Ti [P6/mmm] by MEAM (force field) -> lowest optical phonon at the zone centre (negative if imaginary) 75.30 cm⁻¹
RbKThCl$_6$ [P-31c, No. 163] by r2SCAN+rVV10 -> field gradient Vzz (Cl) 2.81 ×10²¹ V/m², field gradient's asymmetry (Cl) 0.47, quadrupole coupling size (Cl) 5.55 MHz, highest NQR line (Cl) 2.87 MHz
RbMnCl3 [Pm-3m] by r2SCAN+U -> energy above hull 0.0 meV/atom, density 3.14 g/cm³; vs expt.: RbMnCl3 (hexagonal, hexagonal BaTiO3 type, P63/mmc): density 3.1 g/cm³ (immersion)
CdMn2O4 [I41/amd], at 600 K by r2SCAN+U -> median speed (heat carriers along the worst direction) 2.3 km/s, median lifetime (heat carriers along the worst direction) 8.1 ps
WC-type ZrTe, P on the Te site, site fraction 1/18 by optB88-vdW -> density of states within about 0.4 eV of the Fermi level 0.412 states/eV per atom
MgZr$_3$As [Pm-3m, No. 221] by DFT (LDA) -> calculated band gap 0.0 eV
C$_{13}$H$_9$NO$_5$ [P-1, No. 2] by r2SCAN+rVV10 -> energy above hull 271 meV/atom, cohesive energy 5.31 eV/atom, density 1.59 g/cm³
Sc$_3$RuZn$_8$ [R3m, No. 160] by DFT-r2SCAN -> reflectance (450 nm) 49 %, reflectance (550 nm) 52 %, reflectance (633 nm) 55 %, reflectance (650 nm) 54 %
VAs3O9 [Cc] by r2SCAN+U -> energy above hull 34 meV/atom, density 3.91 g/cm³
CsScAmSe$_5$ [Cmcm, No. 63] by r2SCAN+rVV10 -> states at the Fermi level per eV per atom of its element (Sc 3d) 0.080, states at the Fermi level per eV per atom of its element (Am 6d) 0.095, states at the Fermi level per eV per atom of its element (Am 5f) 1.21, states at the Fermi level per eV per atom of its element (Se 4p) 0.24
SnPO$_3$F [P2$_1$/c, No. 14], Li on the Sn site, in the growth environment that most promotes this defect by r2SCAN+rVV10 with HSE06 band edges (remark: further charges may be stable) -> formation energy with Fermi level in mid gap 0.74 eV
Rb2Zn5As4 [Cmcm] by DFT-r2SCAN -> energy above hull 4 meV/atom, cohesive energy 2.29 eV/atom, density 5.45 g/cm³